Simulation summary

formula & space group & system & functional & result \\
\hline
Pt6Ni2Co & P-1 & - & r²SCAN with spin–orbit coupling & MAE per unit volume 1.27 MJ/m³; magnetic anisotropy field HK 5.6 T; magnetic hardness parameter κ 2.21; theoretical maximum energy product 65 kJ/m³; spin magnetization μ₀M 0.57 T \\
CdTe0.25S0.75/MgTe0.1875Se0.8125 heterojunction (substrate: ZnTe(001)) & - & - & HSE06 with spin–orbit coupling & Ec(MgSe0.8125Te0.1875) - Ec(CdS0.75Te0.25) 1.118 eV; Ev(CdS0.75Te0.25) - Ev(MgSe0.8125Te0.1875) 0.448 eV; calculated energy gap of CdTe0.25S0.75 1.414 eV; calculated energy gap of MgTe0.1875Se0.8125 2.980 eV \\
MoNbTa2P4 & P3m1 & - & PBEsol+DMFT & max. long-lived d moment (PM state) 0.099 Bohr magnetons; maximum instantaneous local moment of a d shell 1.739 Bohr magnetons; effective mass enhancement 1.063 \\
LaNiPtAl2 & P4/nmm & - & r²SCAN & mean atoms-in-molecules (AIM) charge on La 1.57 e; mean atoms-in-molecules (AIM) charge on Ni -1.59 e; mean atoms-in-molecules (AIM) charge on Pt -3.18 e; mean atoms-in-molecules (AIM) charge on Al 1.60 e \\
Ga2SrBa2As4 & C2/m & at 600 K & r²SCAN+rVV10 & lattice thermal conductivity along the a axis 0.80 W m-1 K-1; κ_lat (b axis) 1.4 W m-1 K-1; κL along c 0.66 W m-1 K-1 \\
R-3m CdCl2(0001) with a Fm-3m BaF2(111) overlayer & - & - & r²SCAN+rVV10 & work of interfacial separation 0.194 J m-2; minimum distance across the interface d_min 3.03 angstrom; interface dipole potential 0.260 eV \\
Mn3Na3GeO8 & C2/m & - & r²SCAN+U & number of 3d electrons per manganese atom in filled states 4.9; DOS-weighted average of E − E_VBM over occupied Mn 3d states -3.70 eV; number of 4s electrons per germanium atom in filled states 0.6; DOS-weighted average of E − E_VBM over occupied Ge 4s states -7.88 eV; number of 4p electrons per germanium atom in filled states 0.9; DOS-weighted average of E − E_VBM over occupied Ge 4p states -5.19 eV \\
NpPaK2N4 & P2/m & - & r²SCAN & calculated smallest direct gap 1.10 eV; bandgap calculated with spin–orbit coupling (SOC) 0.78 eV \\